Task: estimate the r2SCAN with spin-orbit coupling result for La2IrAs [R-3m].
Answer: inversion energy by r2SCAN (negative if inverted) 0.06 eV

Q: What does r2SCAN with spin-orbit coupling give for AsGeTe [R$\bar{3}$m, No. 166]?
A: The inversion energy by r2SCAN (negative if inverted) is -0.62 eV.

Q: What does r2SCAN with spin-orbit coupling give for BaMgSn [P4/nmm]?
A: The inversion energy by r2SCAN (negative if inverted) is -0.08 eV.

Task: estimate the r2SCAN with spin-orbit coupling result for HgNa$_4$P$_2$ [R$\bar{3}$m, No. 166].
Answer: inversion energy by r2SCAN (negative if inverted) 1.50 eV

Task: estimate the r2SCAN with spin-orbit coupling result for PdTl$_2$ [I4/mcm, No. 140].
Answer: inversion energy by r2SCAN (negative if inverted) -1.05 eV